- Ra2MgNpO6 (space group Fm-3m, no. 225): DFT (r2SCAN) conventional cell volume (40 atoms) 608.0 Å³
- Ca4Mn4Sn3Ge (space group I4mm, no. 107): hybrid DFT (HSE06) (remark: not the ground state; doubtful) cell volume 614.0 Å³, number of atoms in the cell 24
- Li3MoN3 (space group Cc, no. 9): r2SCANh unit cell volume (28 atoms) 324.0 Å³
- Be2PN3 (space group Pnma, no. 62): DFT (r2SCAN) cell volume 190.6 Å³, number of atoms in the cell 24
- cadmium diarsenide (CdAs2) (space group I4122, no. 98): DFT (LDA) cell volume 283.9 Å³, number of atoms in the cell 12
- silicon disulfide (SiS2) (space group P42/nmc, no. 137): PET-MAD-S 1.6+D3(BJ) (machine-learned potential) cell volume V (6 atoms) 124.5 Å³, volume per atom 20.75 Å³
- HfCl3Br (space group Pmn21): rVV10 cell volume V (10 atoms) 317.5 Å³
- tetragonal barium peroxide (space group I4/mmm, no. 139): DFT (r2SCAN) volume of the unit cell (Z = 2) 99.49 Å³
- Mn4Fe5 (space group I4/mmm, no. 139): DFT (r2SCAN) volume of the unit cell (Z = 2) 229.0 Å³
- Ce3Ta2N6 (space group I4/mmm, no. 139): DFT (r2SCAN) cell volume V (Z = 2) 321.9 Å³, volume per atom 14.63 Å³
- Cr2Ga (space group I4/mmm, no. 139): DFT-PBEsol cell volume 72.54 Å³, number of atoms in the cell 6, volume per atom 12.09 Å³
- BaFe2SnO6 (space group R32, no. 155): PET-OMat-S (machine-learned potential) cell volume V (hexagonal axes, 30 atoms) 383.5 Å³
- TiAl7 (space group Fm-3m, no. 225): DFT (r2SCAN) unit cell volume (Z = 4) 507.5 Å³
- MgTiPtCu (space group F-43m, no. 216): EAM (force field) cell volume 264.2 Å³, number of formula units Z 4
- NbNi2Si2 (space group I4/mmm, no. 139): N12 unit cell volume 127.3 Å³, number of formula units Z 2
- WVS4 (space group P-6m2, no. 187): PBE+D3(BJ) unit cell volume 101.6 Å³, number of formula units Z 1, volume per atom 16.93 Å³
- CsCl-type VMn: DFT (r2SCAN) unit-cell volume (Z = 1) 26.34 Å³
- VSnPtSe6 (space group Cm, no. 8): rVV10 unit cell volume (18 atoms) 421.7 Å³
- Mo (space group Im-3m): DFT (r2SCAN) unit cell volume 31.35 Å³, number of atoms in the cell 2
- In2TeSe (space group P1, no. 1): r2SCAN+D3(BJ) unit-cell volume (4 atoms) 119.9 Å³, volume per atom 29.97 Å³
- HfZrCN (space group P4mm, no. 99): DFT-PBEsol cell volume 96.48 Å³, number of atoms in the cell 8
- Pb5S2I6 (space group C2/m, no. 12): DFT (r2SCAN) unit-cell volume 974.0 Å³, number of atoms in the cell 26
- Zr2Mo3Ge4 (space group P21/c, no. 14): DFT-PBEsol unit cell volume (Z = 2) 293.2 Å³
- Hf4RhZn (space group P4/mmm, no. 123): DFT (r2SCAN) conventional cell volume 114.3 Å³, number of atoms in the cell 6
- YSc2N3 (space group P-3m1, no. 164): DFT (r2SCAN) cell volume V 74.76 Å³, number of atoms in the cell 6
- Na2CeMgTe4 (space group P2/m, no. 10): r2SCAN+rVV10 cell volume (Z = 1) 243.9 Å³, volume per atom 30.49 Å³
- δ′-niobium nitride: DFT-PBE cell volume 42.85 Å³, number of formula units Z 2
- Ge3SnO8 (space group C2/m, no. 12): DFT-PBEsol unit-cell volume 242.0 Å³, number of atoms in the cell 24
- Au2ZnSnS4 (space group I-42m, no. 121): DFT (r2SCAN) unit cell volume (16 atoms) 361.5 Å³, volume per atom 22.59 Å³
- LiTlInF6 (space group P312, no. 149): DFT (r2SCAN) cell volume V (9 atoms) 127.6 Å³
- antiperovskite La3InN (space group Pm-3m): DFT (r2SCAN) volume of the conventional unit cell 135.8 Å³, number of atoms in the cell 5, volume per atom 27.16 Å³
- YTi2InC (space group P4/mmm): hybrid DFT (HSE06) conventional cell volume (5 atoms) 88.16 Å³